DFT results

[r2SCAN, harmonic] La2Si3O9 (P63/m): ratio of the lowest phonon gap's upper edge to its lower (1 if there is no gap) by r2SCAN = 1.03, zero-point energy by r2SCAN = 84.7 meV per atom, vibrational entropy at 298 K by r2SCAN = 253 J/(mol K)
[r2SCAN+rVV10] BiSbS3 (Pnma): vibrational entropy (50 K) = 31.5 J/(mol K), vibrational entropy (100 K) = 75.0 J/(mol K), vibrational entropy (200 K) = 142.0 J/(mol K), vibrational entropy (298 K) = 188.0 J/(mol K), vibrational entropy (600 K) = 272.0 J/(mol K), vibrational entropy (1000 K) = 335.5 J/(mol K)
[DFT (r2SCAN)] MnPt3 (I4/mmm): energy above hull = 22 meV/atom, cohesive energy = 5.56 eV/atom, states at Fermi level = 0.63 per eV per atom, unenhanced Sommerfeld coefficient = 5.92 mJ/(mol K²), density = 17.7 g/cm³, formation energy with spin-orbit coupling = -0.472 eV/atom
[r2SCAN+rVV10, harmonic, at constant volume] Y5SbTe4 (I4/m), element: Te: harmonic heat capacity at 298 K by r2SCAN = 242 J/(mol K)
[DFT (r2SCAN)] SmRhSn (P-62m): isochoric heat capacity (50 K) = 34.8 J/(mol K), isochoric heat capacity (100 K) = 59.7 J/(mol K), isochoric heat capacity (200 K) = 70.5 J/(mol K), isochoric heat capacity (298 K) = 72.9 J/(mol K), isochoric heat capacity (600 K) = 74.4 J/(mol K), isochoric heat capacity (1000 K) = 74.7 J/(mol K)
[PBEsol+DMFT] Ru4PtGa5 (P4/mmm): electronic heat capacity coefficient γ = 23.76 mJ/(mol K²)
[DFT (r2SCAN)] Ba3Ga2Pb2 (Immm): energy above hull = 11 meV/atom, cohesive energy = 3.18 eV/atom, states at Fermi level = 0.32 per eV per atom, unenhanced Sommerfeld coefficient = 5.32 mJ/(mol K²), density = 6.34 g/cm³, formation energy with spin-orbit coupling = -0.703 eV/atom
[PBEsol+DMFT] Fe2C (I4/mcm): electronic heat capacity coefficient γ = 35.16 mJ/(mol K²)
[PBEsol+DMFT] Sc2NbGaC (P4/mmm): electronic heat capacity coefficient γ = 8.305 mJ/(mol K²)
[DFT (r2SCAN)] CuAu4Zn4 (I4/mmm): energy above hull = 39 meV/atom, cohesive energy = 2.78 eV/atom, states at Fermi level = 0.27 per eV per atom, unenhanced Sommerfeld coefficient = 5.67 mJ/(mol K²), density = 13.47 g/cm³, formation energy with spin-orbit coupling = -0.177 eV/atom
[DFT (r2SCAN)] Ti2NiZn (P4/mmm): energy above hull = 43 meV/atom, cohesive energy = 4.16 eV/atom, states at Fermi level = 0.48 per eV per atom, unenhanced Sommerfeld coefficient = 4.48 mJ/(mol K²), density = 6.31 g/cm³
[PBEsol+DMFT] Ti2AgPdGa2 (P-6m2): electronic heat capacity coefficient γ = 14.256 mJ/(mol K²)
[PBEsol+DMFT] ScV2 (1 1 0) surface (I4/mmm), d_slab = 4.5 Å: electronic heat capacity coefficient γ = 23.748 mJ/(mol K²)
[DFT (r2SCAN)] Zr3Ni2Ru (P4/mmm): energy above hull = 102 meV/atom, cohesive energy = 5.89 eV/atom, states at Fermi level = 0.77 per eV per atom, unenhanced Sommerfeld coefficient = 10.92 mJ/(mol K²), density = 8.17 g/cm³
[DFT (r2SCAN)] Y3ScMg (C2/m): energy above hull = 60 meV/atom, cohesive energy = 3.60 eV/atom, states at Fermi level = 0.72 per eV per atom, unenhanced Sommerfeld coefficient = 8.45 mJ/(mol K²), density = 3.74 g/cm³
[PET-OMAD-S (machine-learned potential)] Cu2Al3 (P-3m1): lowest optical phonon at the zone centre (negative if imaginary) = 127.8 cm⁻¹, mean linear thermal expansion coefficient at 300 K = 17.19 10⁻⁶/K, thermal expansion coefficient across the c axis at 300 K = 19.01 10⁻⁶/K, thermal expansion coefficient along the c axis at 300 K = 13.55 10⁻⁶/K, mean Grüneisen parameter at 300 K = 2.107, heat capacity at constant pressure at 300 K = 116.80 J/(mol K)
[DFT (r2SCAN)] ScF3 (P6/mmm): vibrational entropy (50 K) = 8.8 J/(mol K), vibrational entropy (100 K) = 29.2 J/(mol K), vibrational entropy (200 K) = 68.4 J/(mol K), vibrational entropy (298 K) = 99.6 J/(mol K), vibrational entropy (600 K) = 162.4 J/(mol K), vibrational entropy (1000 K) = 212.0 J/(mol K) [experiment: ScF3 (Pm-3m): standard entropy 92 J/(mol K) (298 K)]
[DFT (r2SCAN)] MgPd5Ag2 (I4/mmm): energy above hull = 7 meV/atom, cohesive energy = 3.76 eV/atom, states at Fermi level = 0.71 per eV per atom, unenhanced Sommerfeld coefficient = 13.44 mJ/(mol K²), density = 10.28 g/cm³
[r2SCAN+rVV10] BiRh2Te3 (P-3m1): energy above hull = 61 meV/atom, cohesive energy = 4.01 eV/atom, states at Fermi level = 0.19 per eV per atom, unenhanced Sommerfeld coefficient = 2.70 mJ/(mol K²), density = 9.02 g/cm³, formation energy with spin-orbit coupling = -0.382 eV/atom
[PBEsol+DMFT] C11b Cr2Al (I4/mmm), under an applied pressure of 4 GPa: electronic heat capacity coefficient γ = 9.573 mJ/(mol K²)
[PBEsol+DMFT] Mn6FeGaC2 (Fm-3m): electronic heat capacity coefficient γ = 125.2 mJ/(mol K²)
[DFT (r2SCAN)] Nb5Pd4Au (P4/mmm): energy above hull = 49 meV/atom, cohesive energy = 5.47 eV/atom, states at Fermi level = 0.72 per eV per atom, unenhanced Sommerfeld coefficient = 16.9 mJ/(mol K²), density = 11.06 g/cm³, formation energy with spin-orbit coupling = -0.280 eV/atom
[PBEsol+DMFT] PtNi2 (Cmcm): electronic heat capacity coefficient γ = 33.87 mJ/(mol K²)
[r2SCAN+rVV10] CaAgSn2Te4 (P2/m): energy above hull = 66 meV/atom, cohesive energy = 3.38 eV/atom, states at Fermi level = 0.24 per eV per atom, unenhanced Sommerfeld coefficient = 4.56 mJ/(mol K²), density = 6.23 g/cm³, formation energy with spin-orbit coupling = -0.581 eV/atom